Calculated properties

crystal, symmetry, theory, conventional cell volume (Z = 4) [Å³], volume per atom [Å³]
Ag2VPO6, C2/m, r²SCAN, 488.1, 12.20